HSE06 hybrid DFT predicts that the (Al_Si–N_O) defect complex in hafnon (hafnium silicate) (remark: Al_Si–N_O(+6) has rearranged away from the named sites; Al_Si–N_O(+6) may not be converged) has a metastable (6+/5+) CTL above the VBM of 1.08 eV and a metastable (6+/5+) CTL below the CBM of 6.16 eV.